* LiFeGeO4 (R3, rhombohedral): r2SCAN+U volume of the conventional unit cell (hexagonal axes, 126 atoms) 1614 Å³
* Mn5Ni6Si (Immm, orthorhombic): r²SCAN volume of the conventional unit cell 290.1 Å³, number of atoms in the cell 24
* SnHfO4 (Cmmm, orthorhombic): rVV10 volume of the conventional unit cell (Z = 2) 154.3 Å³, volume per atom 12.86 Å³
* Be2Ge2AsP3 (C2, monoclinic): r²SCAN volume of the conventional unit cell 288.3 Å³, number of atoms in the cell 16
* ScAl4GaN6 (Cm, monoclinic): PET-OMAD-S (machine-learned potential) volume of the conventional unit cell (Z = 2) 215.7 Å³
* SiGe (Imm2, orthorhombic): GFN1-xTB (tight binding) volume of the conventional unit cell 463.0 Å³, number of formula units Z 10
* GdMgIn (P-62m, hexagonal): r²SCAN volume of the conventional unit cell (9 atoms) 233.5 Å³, volume per atom 25.94 Å³
* Mg7B (Cmcm): r²SCAN volume of the conventional unit cell 647.0 Å³, number of atoms in the cell 32, volume per atom 20.22 Å³
* InGaV2O8 (C2/m): DFT-LDA volume of the conventional unit cell 289.6 Å³, number of atoms in the cell 24
* Ba3ZrTi2O9 (Pmm2, orthorhombic): PET-MAD-S 1.6 (machine-learned potential) volume of the conventional unit cell (Z = 1) 204.9 Å³
* CaCo4Sn6 (I-42m, tetragonal): r²SCAN volume of the conventional unit cell 414.5 Å³, number of formula units Z 2
* PrMg5Pt2 (Immm): GGA-PBEsol volume of the conventional unit cell 339.8 Å³, number of atoms in the cell 16